hexagonal intermetallic Nb$_{2}$NiAl$_{3}$ (P6$_{3}$/mmc); DFT-PBEsol; unit-cell volume 175.1 Å³; number of formula units Z 2
monoclinic germanium(IV) sulfate (P2$_{1}$/c); r2SCANh; unit cell volume (Z = 2) 250.4 Å³; volume per atom 11.38 Å³
rock-salt HgS (Fm-3m); PET-OMat-S (machine-learned potential); conventional cell volume (Z = 4) 173.7 Å³
orthorhombic Te$_{2}$SeO$_{7}$ (Pmn2$_{1}$); DFT-r2SCAN; cell volume V 313.2 Å³; number of formula units Z 2
defect chalcopyrite In$_{2}$HgTe$_{4}$; BLYP; cell volume (14 atoms) 575.1 Å³
rhombohedral MgZnHf$_{2}$O$_{6}$ (magnesium zinc hafnium oxide) (R3); DFT-PBEsol; cell volume V (hexagonal axes) 341.4 Å³; number of formula units Z 3; volume per atom 11.38 Å³
trigonal HfFe$_{5}$S$_{6}$ (hafnium iron sulfide) (P$\bar{3}$1m); DFT-PBEsol (remark: not the ground state); conventional cell volume 158.4 Å³; number of formula units Z 1
monoclinic Mn$_{2}$Pd$_{6}$Sb (manganese palladium antimonide) (C2/m); DFT-r2SCAN; volume of the conventional unit cell 280.6 Å³; number of atoms in the cell 18
tetragonal V$_{2}$BaOTe$_{2}$ (P4/mmm); r2SCAN+rVV10; unit cell volume 136.3 Å³; number of atoms in the cell 6; volume per atom 22.71 Å³
Zr4AlC2 (Cmcm); DFT-r2SCAN; volume of the unit cell (Z = 4) 468.7 Å³
orthorhombic GaInNAs (Pmc2$_{1}$); PET-OMat-S (machine-learned potential); conventional cell volume 154.2 Å³; number of formula units Z 2
monoclinic ZrSnSSe$_{3}$ (P2$_{1}$/m); rev-vdW-DF2; volume of the conventional unit cell (12 atoms) 302.1 Å³; volume per atom 25.18 Å³